Calculated properties

r²SCAN run on Au8GaGe2 (P2/m) finished: Ga-site Vzz = 5.88 ×10²¹ V/m², asymmetry parameter of the electric field gradient at Ga = 0.76, magnitude of e²qQ/h at the Ga site = 24.3 MHz, Ga NQR frequency ν_NQR (highest line) = 13.3 MHz, Ge-site Vzz = -2.77 ×10²¹ V/m², asymmetry parameter of the electric field gradient at Ge = 0.72
r²SCAN run on Ba₃ZnIn₂ (Cmmm) finished: Zn-site Vzz = 1.83 ×10²¹ V/m², asymmetry parameter of the electric field gradient at Zn = 0.24, magnitude of e²qQ/h at the Zn site = 5.41 MHz, Zn NQR frequency ν_NQR (highest line) = 1.61 MHz, In-site Vzz = -1.38 ×10²¹ V/m², asymmetry parameter of the electric field gradient at In = 0.94
r²SCAN run on Mg₅Zn₁₂Ga₂ (C2/m) finished: Ga-site Vzz = -1.97 ×10²¹ V/m², asymmetry parameter of the electric field gradient at Ga = 0.61, magnitude of e²qQ/h at the Ga site = 8.15 MHz, Ga NQR frequency ν_NQR (highest line) = 4.32 MHz
r²SCAN run on BaPd2F11 (I4/mcm) finished: Ba-site Vzz = 2.80 ×10²¹ V/m², asymmetry parameter of the electric field gradient at Ba = 0.00, magnitude of e²qQ/h at the Ba site = 16.0 MHz, Ba NQR frequency ν_NQR (highest line) = 7.99 MHz
r²SCAN run on Sc₄TaIr₅ (P4/mmm) finished: Ta-site Vzz = 3.09 ×10²¹ V/m², asymmetry parameter of the electric field gradient at Ta = 0.00, magnitude of e²qQ/h at the Ta site = 237 MHz, Ta NQR frequency ν_NQR (highest line) = 50.8 MHz
r²SCAN run on Ti2MnRh9 (P4/mmm) finished: Ti-site Vzz = -0.33 ×10²¹ V/m², asymmetry parameter of the electric field gradient at Ti = 0.09, magnitude of e²qQ/h at the Ti site = 1.98 MHz, Ti NQR frequency ν_NQR (highest line) = 0.424 MHz, Mn-site Vzz = 0.75 ×10²¹ V/m², asymmetry parameter of the electric field gradient at Mn = 0.78
r²SCAN run on SrCaCuS₃ (Cmcm) finished: Sr-site Vzz = -3.69 ×10²¹ V/m², asymmetry parameter of the electric field gradient at Sr = 0.71, magnitude of e²qQ/h at the Sr site = 27.2 MHz, Sr NQR frequency ν_NQR (highest line) = 4.34 MHz, Ca-site Vzz = 0.55 ×10²¹ V/m², asymmetry parameter of the electric field gradient at Ca = 0.39
r²SCAN run on ScHfZnIn (P4mm) finished: In-site Vzz = -9.58 ×10²¹ V/m², asymmetry parameter of the electric field gradient at In = 0.00, magnitude of e²qQ/h at the In site = 179 MHz, In NQR frequency ν_NQR (highest line) = 29.8 MHz
r²SCAN run on CaPdPtAl2 (P4/nmm) finished: Ca-site Vzz = 1.24 ×10²¹ V/m², asymmetry parameter of the electric field gradient at Ca = 0.00, magnitude of e²qQ/h at the Ca site = 1.23 MHz, Ca NQR frequency ν_NQR (highest line) = 0.263 MHz, Pd-site Vzz = 7.64 ×10²¹ V/m², asymmetry parameter of the electric field gradient at Pd = 0.00
r²SCAN run on CoNi₂Ir₃ (C2/m) finished: Co-site Vzz = -4.72 ×10²¹ V/m², asymmetry parameter of the electric field gradient at Co = 0.47, magnitude of e²qQ/h at the Co site = 47.9 MHz, Co NQR frequency ν_NQR (highest line) = 10.0 MHz, Ni-site Vzz = 0.76 ×10²¹ V/m², asymmetry parameter of the electric field gradient at Ni = 0.91
r²SCAN run on Sr₂Sc₂Ge₂O (I4/mmm) finished: Sr-site Vzz = 1.91 ×10²¹ V/m², asymmetry parameter of the electric field gradient at Sr = 0.00, magnitude of e²qQ/h at the Sr site = 14.1 MHz, Sr NQR frequency ν_NQR (highest line) = 2.35 MHz, Sc-site Vzz = -1.89 ×10²¹ V/m², asymmetry parameter of the electric field gradient at Sc = 0.64
r2SCAN+rVV10 run on C₁₇H₁₉ClN₂S (Pc) finished: S-site Vzz = -22.5 ×10²¹ V/m², asymmetry parameter of the electric field gradient at S = 0.83, magnitude of e²qQ/h at the S site = 37.8 MHz, S NQR frequency ν_NQR (highest line) = 20.9 MHz, Cl-site Vzz = -2.98 ×10²¹ V/m², asymmetry parameter of the electric field gradient at Cl = 0.80
r2SCAN+rVV10 run on Na₂SrHgSb₂ (Pmc2₁) finished: Sr-site Vzz = 1.99 ×10²¹ V/m², asymmetry parameter of the electric field gradient at Sr = 0.44, magnitude of e²qQ/h at the Sr site = 14.6 MHz, Sr NQR frequency ν_NQR (highest line) = 2.40 MHz
r²SCAN run on Nb₃GaCN (P3̄m1) finished: N-site Vzz = -0.14 ×10²¹ V/m², asymmetry parameter of the electric field gradient at N = 0.00, magnitude of e²qQ/h at the N site = 0.069 MHz, N NQR frequency ν_NQR (highest line) = 0.052 MHz
r²SCAN run on V₅WRu₆ (P2/m) finished: W-site Vzz = -13.2 ×10²¹ V/m², asymmetry parameter of the electric field gradient at W = 0.05
r²SCAN run on CoCuAs (P4/nmm) finished: Co-site Vzz = -0.23 ×10²¹ V/m², asymmetry parameter of the electric field gradient at Co = 0.00, magnitude of e²qQ/h at the Co site = 2.37 MHz, Co NQR frequency ν_NQR (highest line) = 0.509 MHz, Cu-site Vzz = -2.94 ×10²¹ V/m², asymmetry parameter of the electric field gradient at Cu = 0.00
r²SCAN run on Ba₂AlSn₂ (C2/m) finished: Al-site Vzz = -1.14 ×10²¹ V/m², asymmetry parameter of the electric field gradient at Al = 0.48, magnitude of e²qQ/h at the Al site = 4.06 MHz, Al NQR frequency ν_NQR (highest line) = 1.17 MHz
r2SCAN+U run on Sr₃Co₂TiO₉ (C2) finished: Co-site Vzz = 11.1 ×10²¹ V/m², asymmetry parameter of the electric field gradient at Co = 0.04, magnitude of e²qQ/h at the Co site = 113 MHz, Co NQR frequency ν_NQR (highest line) = 24.2 MHz, Ti-site Vzz = -1.70 ×10²¹ V/m², asymmetry parameter of the electric field gradient at Ti = 0.84
r2SCAN+rVV10 run on NaLiNbCl6 (P-31c) finished: Cl-site Vzz = 8.34 ×10²¹ V/m², asymmetry parameter of the electric field gradient at Cl = 0.58, magnitude of e²qQ/h at the Cl site = 16.5 MHz, Cl NQR frequency ν_NQR (highest line) = 8.69 MHz
r2SCAN+rVV10 run on Ba₂FeSbSe₅ (Pnma) finished: Sb-site Vzz = -17.6 ×10²¹ V/m², asymmetry parameter of the electric field gradient at Sb = 0.29, magnitude of e²qQ/h at the Sb site = 231 MHz, Sb NQR frequency ν_NQR (highest line) = 68.3 MHz
r²SCAN run on La₄CoTe (C2/c) finished: Co-site Vzz = -9.52 ×10²¹ V/m², asymmetry parameter of the electric field gradient at Co = 1, magnitude of e²qQ/h at the Co site = 96.7 MHz, Co NQR frequency ν_NQR (highest line) = 18.5 MHz, Te-site Vzz = 1.58 ×10²¹ V/m², asymmetry parameter of the electric field gradient at Te = 0.59
r²SCAN run on NbCo3Ga2 (P4/mmm) finished: Nb-site Vzz = 2.45 ×10²¹ V/m², asymmetry parameter of the electric field gradient at Nb = 0.00, magnitude of e²qQ/h at the Nb site = 19.0 MHz, Nb NQR frequency ν_NQR (highest line) = 3.16 MHz, Ga-site Vzz = -1.86 ×10²¹ V/m², asymmetry parameter of the electric field gradient at Ga = 0.00
r²SCAN run on CsCO₂F (P2₁/m) finished: O-site Vzz = -11.9 ×10²¹ V/m², asymmetry parameter of the electric field gradient at O = 0.71, magnitude of e²qQ/h at the O site = 7.36 MHz, O NQR frequency ν_NQR (highest line) = 2.04 MHz, F-site Vzz = 21.3 ×10²¹ V/m², asymmetry parameter of the electric field gradient at F = 0.28
r2SCAN+U run on Ca2NiRhO6 (C2/m) finished: Ca-site Vzz = -2.94 ×10²¹ V/m², asymmetry parameter of the electric field gradient at Ca = 0.41, magnitude of e²qQ/h at the Ca site = 2.90 MHz, Ca NQR frequency ν_NQR (highest line) = 0.610 MHz, Ni-site Vzz = -0.20 ×10²¹ V/m², asymmetry parameter of the electric field gradient at Ni = 0.35